DFT results

| crystal | space group | case | theory | highest principal lattice thermal conductivity at 300 K from the Peierls–Boltzmann equation with the HSE06 hybrid functional [W m-1 K-1] | HSE06-BTE average κ<sub>lat</sub> at 300 K with no isotope scattering [W m-1 K-1] | 4ph share of the total scattering rate of heat-carrying phonons at 300 K (HSE06 phonon BTE) [%] | mean free path above which phonons carry half of the heat at 300 K (Boltzmann transport, HSE06) [nm] | lattice thermal conductivity κ<sub>a</sub> at 300 K (Boltzmann transport, HSE06 hybrid functional) [W m-1 K-1] | bb component of the lattice thermal conductivity tensor at 300 K (BTE with HSE06 force constants) [W m-1 K-1] |
|---|---|---|---|---|---|---|---|---|---|
| Cd<sub>6</sub>PtO<sub>8</sub> | #225 | temperature: 300 | DFT-HSE06 | 4.70 | 4.73 | 9.8 | 50.2 | 4.70 | 4.70 |
| HgBe<sub>4</sub>I<sub>10</sub> | #1 | temperature: 300 | DFT-HSE06 | 0.33 | 0.27 | 32.0 | 21.8 | 0.22 | 0.25 |